| formula | space group | method | S_vib(50 K) [J/(mol K)] | S_vib(100 K) [J/(mol K)] | S_vib(200 K) [J/(mol K)] | S_vib(298 K) [J/(mol K)] | S_vib(600 K) [J/(mol K)] | S_vib(1000 K) [J/(mol K)] | expt. |
|---|---|---|---|---|---|---|---|---|---|
| PrVO4 | I41/amd | r2SCAN meta-GGA | 8.4 | 32.4 | 82.8 | 123.0 | 211.2 | 283.2 | - |
| NiScF5 | C2/c | r²SCAN+U | 9.8 | 42.0 | 108.5 | 162.4 | 273.0 | 359.1 | - |
| Ag₂CdO₄ | #88 | r2SCAN meta-GGA | 13.3 | 45.5 | 107.1 | 158.2 | 265.3 | 351.4 | - |
| ZnSiP | #12 | r2SCAN meta-GGA | 8.7 | 25.5 | 56.1 | 80.1 | 128.4 | 165.6 | - |
| ordered BaSe₀.₂S₀.₈ | #71 | r²SCAN+rVV10 | 11.4 | 32.0 | 61.6 | 80.6 | 114.8 | 140.0 | - |
| Zn₄MnOS₄ | #8 | r2SCAN meta-GGA | 30 | 91 | 202 | 286 | 449 | 574 | - |
| PdSeO₄ | #15 | r2SCAN meta-GGA | 13.8 | 38.4 | 85.2 | 124.8 | 211.2 | 283.2 | - |
| LaBiSe₃ | #11 | r²SCAN+rVV10 | 36.0 | 92.5 | 169.0 | 217.0 | 303.0 | 366.5 | - |
| CsMn₂V₂O₇Cl | #28 | r²SCAN+U | 48 | 121 | 246 | 339 | 534 | 692 | - |
| Sc9In3N2 | P-3m1 | r2SCAN meta-GGA | 28 | 118 | 284 | 405 | 636 | 811 | - |
| Tb2Te4O11 | C2/c | r2SCAN meta-GGA | 37 | 117 | 272 | 394 | 653 | 860 | - |
| YPd2Si2 | I4/mmm | r2SCAN meta-GGA | 13.5 | 49.0 | 110.5 | 154.0 | 237.0 | 299.5 | - |
| BaSm₂O₄ | #62 | r2SCAN meta-GGA | 17.5 | 56.0 | 128.8 | 185.5 | 298.2 | 385.0 | - |
| K2Mg(CO3)2 | R-3m | r2SCAN meta-GGA | 13 | 56 | 142 | 209 | 354 | 480 | - |
| Rb₂Te₂ | #55 | r²SCAN+rVV10 | 50.4 | 106.0 | 171.2 | 210.4 | 279.6 | 330.4 | - |
| Zr2NiP | P21/m | r2SCAN meta-GGA | 6.0 | 30.4 | 78.8 | 114.0 | 180.4 | 230.8 | - |
| In₂Si₂O₇ | #227 | r2SCAN meta-GGA | 12 | 38 | 103 | 167 | 320 | 450 | - |
| Lu₅Y₃O₁₂ | #24 | r2SCAN meta-GGA | 28 | 106 | 278 | 424 | 734 | 980 | - |
| α-Na3PO4 | P-421c | r2SCAN meta-GGA | 11.2 | 45.6 | 114.4 | 168.8 | 284.8 | 380.0 | standard entropy 173.8 J/(mol K) (tetragonal, 298 K) |
| half-Heusler LiZnP | - | r2SCAN meta-GGA | 4.5 | 18.6 | 49.2 | 73.2 | 121.8 | 159.0 | - |
| Ba₂HoTaO₆ | #87 | r2SCAN meta-GGA | 27 | 87 | 191 | 268 | 425 | 548 | - |
| norbergite-type Fe₃BO₆ | - | r²SCAN+U | 4 | 26 | 87 | 147 | 286 | 405 | - |
| MnTa₂O₆ | #136 | r²SCAN+U | 13.5 | 46.8 | 118.8 | 180.9 | 315.0 | 424.8 | - |
| Ti₃C₂N | #71 | r2SCAN meta-GGA | 1.2 | 9.6 | 42.6 | 78.6 | 163.8 | 235.8 | - |